Computed values

Crystal & Space group & System & Method & Remark & Result \\
\hline
cubic Ca$_{2}$Si & - & - & r²SCAN + SOC & - & valence spin splitting 0.00 meV; valence spin splitting coefficient α 0.00 eV Å; conduction spin splitting 0.00 meV; conduction spin splitting coefficient α 0.00 eV Å \\
Al(IO$_{3}$)$_{3}$ & P6$_{3}$ & T/K = 600 & r²SCAN & - & frequency below which heat is carried in 100 nm grains (50%) 43 cm-1; frequency below which heat is carried in 100 nm grains (90%) 134 cm-1 \\
Mg$_{3}$Ni$_{2}$Ga$_{3}$ & Cmcm & - & r²SCAN & - & field gradient Vzz (Ni) 1.01 ×10²¹ V/m²; field gradient's asymmetry (Ni) 0.92; quadrupole coupling size (Ni) 3.94 MHz; highest NQR line (Ni) 2.23 MHz \\
Mg2FeWO6 & P1 & - & r²SCAN+U & - & largest spin moment within a sphere 3.36 μB \\
Zr$_{4}$Cu$_{3}$Ga & Pmm2 & - & r²SCAN & - & states at the Fermi level 0.89 per eV per atom \\
NbRuIrCo & Pmmm & - & r²SCAN & - & lattice constant a 3.763 Å; lattice constant b 3.793 Å; lattice constant c 3.854 Å; density 13.44 g/cm³; mean distance to the nearest neighbour 2.672 Å; shortest distance from Nb to its first shell of neighbours 2.672 Å \\
Y2O2(CN2) & P63/mmc & at 300 K & r²SCAN & - & lattice thermal conductivity 9.0 W/(m K); isotopically pure lattice thermal conductivity 9.0 W/(m K); lattice thermal conductivity in 100 nm grains 6.8 W/(m K); lattice thermal diffusivity 4.2 mm²/s; isochoric heat capacity 2.15 MJ/(m³ K); heat capacity weighted anharmonic linewidth percent of frequency 2.5 \\
BeB2C2 & Pmmn & - & r²SCAN & without LO-TO splitting & top optical phonon 1271 cm-1 \\
NH$_{4}$LiBeF$_{4}$ & Pna2$_{1}$ & CB electrons & HSE06 + SOC & - & Seebeck coefficient at 300 K (doping 1e+18 per cm³) -438 μV/K; Seebeck coefficient at 300 K (doping 1e+19 per cm³) -245 μV/K; Seebeck coefficient at 300 K (doping 1e+20 per cm³) -85 μV/K \\
RaCaMgAs2 & Cmc21 & - & r²SCAN+rVV10 & - & distance to the next valence band 0.26 eV \\
NaGdP$_{2}$S$_{6}$ & P-1 & - & r²SCAN & - & energy of formation -1.08 eV/atom \\
L12 Cu$_{3}$Ag & - & - & EAM (force field) & without LO-TO splitting & top optical phonon 226 cm-1 \\